First-principles data

compound  space group  method  remark  net moment [μB per formula unit]
vanadium tin selenide VSnSe4  P-3m1  DFT-LDA  another spin order may be lower  1.09
cesium lanthanum cerium sulfide Cs4LaCe3S8  R-3m  r²SCAN+rVV10  -  3.00